Simulation summary

* BaAg<sub>2</sub>GaGe (space group No. 129), neutral barium-site vacancy, 30-atom supercell, referenced to the pure elements: MS-B86bl (remark: doubtful: it includes the strain energy of another functional's geometry) defect formation enthalpy ΔH<sub>f</sub> 3.46 eV
* La<sub>3</sub>MgAlS<sub>7</sub> (space group No. 173), lithium atom occupying a magnesium lattice site: DD-RSH-CAM (remark: further charges may be stable) (+/-) thermodynamic transition level above the valence band edge 0.54 eV, (+/-) thermodynamic transition level below the conduction band edge 3.21 eV